{"formula": "Y2CrFe", "sg": "R3m", "xc": "r2SCAN", "unit-cell volume (hexagonal axes, 12 atoms) [Å³]": 291.6}
{"formula": "Ni2In-type MnNiGa", "xc": "r2SCAN", "unit-cell volume [Å³]": 77.82, "number of formula units Z": 2}
{"formula": "1T-TiTe2", "sg": "No. 164", "xc": "r²SCAN+D4", "unit-cell volume (Z = 1) [Å³]": 83.07}
{"formula": "tetragonal LaBiV2O8", "sg": "No. 119", "xc": "HSE06", "unit-cell volume [Å³]": 353.3, "number of atoms in the cell": 24}
{"formula": "PbZnS2", "sg": "Pmn21", "xc": "r²SCAN+SOC", "unit-cell volume [Å³]": 204.3, "number of formula units Z": 2, "volume per atom [Å³]": 25.54}
{"formula": "CaIr2Si2", "sg": "I4/mmm", "xc": "PBE", "unit-cell volume (10 atoms) [Å³]": 169.3, "volume per atom [Å³]": 16.93}
{"formula": "trigonal Cs2NaCoF6", "sg": "No. 164", "xc": "r²SCAN+U", "unit-cell volume (10 atoms) [Å³]": 188.7}
{"formula": "trigonal In4NP2Bi", "sg": "No. 156", "xc": "TM", "unit-cell volume (8 atoms) [Å³]": 201.3}
{"formula": "A15 Cr3Si", "xc": "PET-OMAD-S (machine-learned potential)", "unit-cell volume (8 atoms) [Å³]": 89.03}
{"formula": "tetragonal Ti2NbBi", "sg": "No. 123", "xc": "r2SCAN", "unit-cell volume (Z = 1) [Å³]": 75.80}
{"formula": "tetragonal Pd2Ag2Zn", "sg": "No. 139", "xc": "r²SCAN+SOC", "unit-cell volume (10 atoms) [Å³]": 154.3}
{"formula": "trigonal GeTiO4", "sg": "No. 149", "xc": "r2SCAN", "unit-cell volume (12 atoms) [Å³]": 253.4, "volume per atom [Å³]": 21.12}